NiRuTeO$_6$ (P-31c); r²SCAN+U; volume: 11.0 Å³/atom
TiSiN$_2$O (Cc); r2SCAN meta-GGA (remark: doubtful); hole mass (harmonic mean over directions): 2.501 m_e